Simulation summary

At the r2SCAN+U+rVV10 level, TiTlCs2Br6 [P-1, No. 2] shows a hole effective mass at 16° from [10−1] of 4.6 m_0, a mh at 16° to [100] of 5.3 m_0 and a hole effective mass mh* at 9° from the b* axis of 12 m_0.